When an As(Si)-Hᵢ pair in 4H-SiC is calculated with r2SCAN, the transition level above valence band (+2/0) is 0.95 eV.
When the Mg(Te) defect in Mg₃TeO₆ (R3̄, No. 148) (site 3a at 0 0 0) is calculated with DD-RSH-CAM, the transition level above valence band (-3/-4) is 5.46 eV and the transition level below conduction band (-3/-4) is 1.77 eV.
When interstitial Te in Al2TeSe2 (I41md) is calculated with r2SCAN+rVV10 with HSE06 band edges, the transition level above valence band (+2/0) is 0.39 eV, the transition level below conduction band (+2/0) is 2.90 eV, the transition level above valence band (0/-1) is 2.49 eV, the transition level below conduction band (0/-1) is 0.80 eV, the transition level above valence band (-1/-2) is 2.88 eV and the transition level below conduction band (-1/-2) is 0.40 eV.
When the Au(Ti) defect in rutile (TiO₂) is calculated with r2SCAN with HSE06 band edges (remark: further charges may be stable), the transition level above valence band (+1/-1) is 1.65 eV, the transition level below conduction band (+1/-1) is 1.73 eV, the transition level above valence band (-1/-2) is 2.22 eV, the transition level below conduction band (-1/-2) is 1.17 eV, the transition level above valence band (-2/-3) is 2.44 eV and the transition level below conduction band (-2/-3) is 0.95 eV.
When the Te(Cd) defect in Mg₂CdTe₃ (Cc, No. 9) is calculated with r2SCAN+rVV10 with HSE06 band edges, the transition level above valence band (+2/+1) is 0.31 eV, the transition level below conduction band (+2/+1) is 2.40 eV, the transition level above valence band (+1/0) is 0.78 eV, the transition level below conduction band (+1/0) is 1.93 eV, the transition level above valence band (0/-1) is 1.81 eV and the transition level below conduction band (0/-1) is 0.90 eV.
We ran DD-RSH-CAM on the Br(Se) defect in Sb₄(P₂Se₆)₃ (P2₁/c, No. 14) (site 4e at 0.43 0.14 0.38) and found that its transition level above valence band (+1/-1) is 1.46 eV and its transition level below conduction band (+1/-1) is 0.76 eV.
When the Seᵢ defect in Mg₆SeS₅ (C2/m, No. 12) is calculated with r2SCAN with HSE06 band edges (remark: further charges may be stable), the transition level above valence band (+2/0) is 0.63 eV and the transition level below conduction band (+2/0) is 2.90 eV.
We ran r2SCAN with HSE06 band edges on the Laᵢ defect in fergusonite LaNbO₄ (C2/c, No. 15) and found that its transition level above valence band (+3/+2) is 3.52 eV and its transition level below conduction band (+3/+2) is 1.84 eV.